formula; space group; case; method; O adsorption energy from a machine-learned potential (geometry optimized with that potential, not DFT) [eV]; OH adsorption energy from a machine learning potential (structure relaxed with that potential, not DFT) [eV]; O adsorption energy minus OH adsorption energy from a machine-learned potential (geometry optimised with that potential, not DFT) [eV]
Rh4NiY2B4; Fmmm; (100) surface plane; learned potential, on a structure that it relaxed and DFT didn't; -2.20; -2.64; 0.44